Calculated properties

Pb2FeNbO6 (space group Fm-3m) by HSE (remark: not the ground state) → unit cell volume 507.8 Å³, number of atoms in the cell 40
calcite-type GaBO$_{3}$ (space group R$\bar{3}$c) by HSE → unit cell volume (hexagonal axes) 257.4 Å³, number of formula units Z 6, volume per atom 8.580 Å³
Y3RuIn2 (space group Cmmm) by r²SCAN → unit cell volume 578.4 Å³, number of formula units Z 4
NaLiTaNbO$_{6}$ (space group R3) by GGA-PBEsol → unit cell volume (hexagonal axes, 30 atoms) 339.3 Å³
KBC$_{3}$N$_{3}$ (space group P$\bar{3}$1m) by r²SCAN → unit cell volume 315.5 Å³, number of atoms in the cell 16
InSiTe (space group R$\bar{3}$m) by r2SCAN+rVV10 → unit cell volume (hexagonal axes, 18 atoms) 536.6 Å³, volume per atom 29.81 Å³
CsK$_{2}$P (space group P6$_{3}$mc) by r²SCAN → unit cell volume 309.3 Å³, number of atoms in the cell 8
RbNi$_{4}$In$_{6}$ (space group P$\bar{6}$m2) by GGA-PBEsol → unit cell volume 211.5 Å³, number of atoms in the cell 11
Tl2PaOs3O12 (space group R-3m) by r²SCAN → unit cell volume (hexagonal axes, 54 atoms) 841.3 Å³, volume per atom 15.58 Å³
TiAg (space group P4/mmm) by EAM (force field) → unit cell volume 35.43 Å³, number of formula units Z 1
Sn12Ge11TeO48 (space group P-1) by B3LYP → unit cell volume (Z = 1) 799.9 Å³
KNaAl$_{2}$Te$_{2}$S$_{2}$ (space group P$\bar{1}$) by r2SCAN+rVV10 → unit cell volume 925.4 Å³, number of formula units Z 4
AgCuIn$_{2}$S$_{4}$ (space group I$\bar{4}$2m) by SevenNet-l3i5 (machine-learned potential) → unit cell volume 374.6 Å³, number of formula units Z 2, volume per atom 23.41 Å³
Y$_{4}$Pd$_{12}$P (space group Im$\bar{3}$m) by r²SCAN → unit cell volume 583.8 Å³, number of formula units Z 2
InGa$_{5}$N$_{6}$ (space group P3m1) by revPBE0 → unit cell volume 145.9 Å³, number of formula units Z 1
bcc Ag by SCAN → unit cell volume (2 atoms) 34.53 Å³